First-principles data

1. monoclinic Sc4Hf3Zr (C2/m, No. 12): r2SCAN volume of the conventional unit cell 373.9 Å³, number of atoms in the cell 16, volume per atom 23.37 Å³
2. orthorhombic ZrAuIn (Cmcm, No. 63): PET-OMAD-S (machine-learned potential) volume of the conventional unit cell (12 atoms) 238.3 Å³